- CaAgBr3 (No. 164): optB86b-vdW cell volume V (10 atoms) 302.2 Å³, volume per atom 30.22 Å³
- ScTi2W2NiCu3 (No. 107): DFT (r2SCAN) unit-cell volume 259.4 Å³, number of atoms in the cell 18, volume per atom 14.41 Å³
- Tl2AsSe (No. 123): DFT (r2SCAN) unit cell volume 103.3 Å³, number of atoms in the cell 4
- ordered PbZr0.75Ti0.25O3 (No. 6): DFT (r2SCAN) unit cell volume 284.2 Å³, number of atoms in the cell 20
- TlBiS2 (No. 129): r²SCAN+rVV10 unit cell volume (Z = 2) 214.6 Å³
- Mg4Co8Si16O39(CN)F9 (No. 1): r²SCAN+U+rVV10 unit cell volume (78 atoms) 1080 Å³
- MgLa2Y (No. 99): SevenNet-0 (machine-learned potential) conventional cell volume 130.6 Å³, number of atoms in the cell 4
- cristobalite-like BPO4: PET-OMat-S (machine-learned potential) unit cell volume 132.0 Å³, number of atoms in the cell 12
- CeAuSn (No. 186): DFT (r2SCAN) volume of the unit cell 152.5 Å³, number of atoms in the cell 6
- NbC (No. 194): DFT-PBEsol cell volume 51.62 Å³, number of atoms in the cell 4, volume per atom 12.90 Å³
- YScGaN3 (No. 156): DFT-PBEsol unit cell volume (6 atoms) 69.48 Å³, volume per atom 11.58 Å³
- Sr2BiTaO6 (No. 14): MACE-MPA-0 (machine-learned potential) volume of the conventional unit cell 305.0 Å³, number of formula units Z 2
- KAgIn2Se4 (No. 82): MACE-MPA-0 (machine-learned potential) unit cell volume 512.5 Å³, number of formula units Z 2
- Ba6Si (No. 11): DFT (r2SCAN) cell volume V 2292 Å³, number of formula units Z 6, volume per atom 54.57 Å³
- BaZnMoF7 (No. 14): DFT (r2SCAN) volume of the unit cell (Z = 4) 557.2 Å³
- FeGa2S5 (P2/c): r²SCAN+rVV10 unit cell volume (Z = 2) 300.3 Å³, volume per atom 18.77 Å³